First-principles data

r2SCAN+rVV10 run on amorphous Si60La40 oxide (remark: a learned potential made the glass; this method failed its lab check; its conductivities tend to be low) finished: κ_AF at 300 K = 0.628 W/m·K, heat diffusivity at 300 K = 0.316 mm²/s